Simulation summary

formula & symmetry & theory & remark & result \\
\hline
PdSe$_2$Cl$_2$ & C2/m, No. 12 & DFT-HSE06 & - & calculated lowest direct bandgap 0.65 eV; calculated band gap including spin-orbit coupling 0.53 eV \\
Er$_2$Si$_2$O$_7$ & C2/m, No. 12 & DFT-HSE06 & 4f levels left out & calculated lowest direct bandgap 6.59 eV \\